Computed values

Q: What does r²SCAN give for GaAl3B5 (space group P-3m1)?
A: The total magnetic moment is 0.00 μB/formula unit.

Task: estimate the r2SCAN+rVV10 result for rhombohedral Li<sub>14</sub>Cu<sub>12</sub>Te<sub>13</sub> (space group R3, no. 146).
Answer: total magnetic moment 0.00 μB/formula unit

Q: What does LDA give for BaRhPO6 (space group P312)?
A: The total magnetic moment is 0.00 μB/formula unit.

Q: What does r2SCAN+U give for rhombohedral MgMnScO<sub>4</sub> (space group R3m, no. 160) (remark: the magnetic order is undecided)?
A: The total magnetic moment is 0.00 μB/formula unit.

Task: estimate the r²SCAN result for Ti5Mn10Al27Pb5 (space group P4mm) (remark: the magnetic order is undecided).
Answer: total magnetic moment 5.60 μB/formula unit

Task: estimate the r2SCAN+U result for monoclinic Sm<sub>2</sub>MnMoO<sub>6</sub> (space group P2<sub>1</sub>/c, no. 14) (remark: 4f moments left out; the magnetic order is undecided).
Answer: total magnetic moment 0.00 μB/formula unit

Q: What does r²SCAN give for tetragonal Ti<sub>4</sub>SnSb (space group I4mm, no. 107)?
A: The total magnetic moment is 0.00 μB/formula unit.

Q: What does r²SCAN give for tetragonal ScZrAg<sub>4</sub> (space group P4/mmm, no. 123)?
A: The total magnetic moment is 0.00 μB/formula unit.

Q: What does r²SCAN give for orthorhombic MoCo<sub>2</sub>Ir (space group Cmcm, no. 63)?
A: The total magnetic moment is 0.00 μB/formula unit.

Q: What does r²SCAN give for LaHfSbO6 (space group P312)?
A: The total magnetic moment is 0.00 μB/formula unit.

Q: What does LDA (VWN) give for Fe2RhCo (space group Cmcm) (remark: another spin order may be lower)?
A: The total magnetic moment is 8.51 μB/formula unit.

Task: estimate the r²SCAN result for orthorhombic La<sub>3</sub>InSi (space group Fmm2, no. 42).
Answer: total magnetic moment 0.78 μB/formula unit

Q: What does r2SCAN+rVV10 give for triclinic CsIn<sub>2</sub>PuI<sub>6</sub> (space group P1, no. 1)?
A: The total magnetic moment is 0.00 μB/formula unit.

Task: estimate the HSE06 result for rhombohedral Ag<sub>2</sub>ZrTeO<sub>6</sub> (space group R-3, no. 148).
Answer: total magnetic moment 0.00 μB/formula unit

Task: estimate the LDA result for Heusler ScAu<sub>2</sub>Al.
Answer: total magnetic moment 0.00 μB/formula unit

Q: What does optB86b-vdW give for rhombohedral WO<sub>3</sub> (space group R3c, no. 161)?
A: The total magnetic moment is 0.00 μB/formula unit.

Task: estimate the r²SCAN result for LaPdBi2 (space group P4/nmm).
Answer: total magnetic moment 0.00 μB/formula unit

Task: estimate the r2SCAN+rVV10 result for tetragonal VCo<sub>3</sub>Al<sub>2</sub> (space group P4/mmm, no. 123) (remark: other calculations of this phase find no net moment).
Answer: total magnetic moment 2.30 μB/formula unit

Task: estimate the r²SCAN result for tetragonal Ba<sub>3</sub>CaF<sub>8</sub> (space group I4/mmm, no. 139).
Answer: total magnetic moment 0.00 μB/formula unit

Task: estimate the r²SCAN result for monoclinic PbNb<sub>5</sub>Se<sub>8</sub> (space group C2/m, no. 12) (remark: the magnetic order is undecided).
Answer: total magnetic moment 0.3 μB/formula unit

Q: What does r²SCAN give for orthorhombic Gd<sub>3</sub>Al<sub>4</sub>SiO<sub>11</sub>N (space group F222, no. 22) (remark: the magnetic order is undecided)?
A: The total magnetic moment is 3.50 μB/formula unit.

Q: What does LDA give for YCo3Ir2 (space group P6/mmm) (remark: another spin order may be lower)?
A: The total magnetic moment is 4.30 μB/formula unit.

Task: estimate the r²SCAN result for hexagonal Y<sub>2</sub>In (space group P-62m, no. 189).
Answer: total magnetic moment 1.5 μB/formula unit

Q: What does r2SCAN+rVV10 give for orthorhombic Lu<sub>2</sub>TiO<sub>5</sub> (space group Cmcm, no. 63)?
A: The total magnetic moment is 0.00 μB/formula unit.

Task: estimate the r2SCAN+U result for orthorhombic CuBO<sub>3</sub> (space group Pnma, no. 62).
Answer: total magnetic moment 0.00 μB/formula unit

Task: estimate the r²SCAN result for rhombohedral CaHf<sub>2</sub>(CN<sub>2</sub>)<sub>2</sub>N<sub>2</sub> (space group R-3m, no. 166).
Answer: total magnetic moment 0.00 μB/formula unit

Task: estimate the r²SCAN result for cubic TiNiCo<sub>6</sub> (space group Fm-3m, no. 225) (remark: doubtful).
Answer: total magnetic moment 9.42 μB/formula unit

Q: What does PBEsol give for cubic TiCr<sub>2</sub>Ga (space group Fm-3m, no. 225)?
A: The total magnetic moment is 0.00 μB/formula unit.

Q: What does r2SCAN+U give for monoclinic Ca<sub>2</sub>MnNb<sub>2</sub>O<sub>8</sub> (space group C2/c, no. 15)?
A: The total magnetic moment is 0.00 μB/formula unit.

Task: estimate the r2SCAN+rVV10 result for rhombohedral ZnMnTe<sub>2</sub> (space group R3m, no. 160).
Answer: total magnetic moment 0.00 μB/formula unit

Q: What does SCAN give for rhombohedral NaMnCl<sub>3</sub> (space group R-3, no. 148) (remark: other calculations of this phase find no net moment)?
A: The total magnetic moment is 5.0 μB/formula unit.

Task: estimate the r2SCAN+rVV10 result for monoclinic Bi<sub>4</sub>Sb<sub>3</sub>Te (space group Pm, no. 6).
Answer: total magnetic moment 0.00 μB/formula unit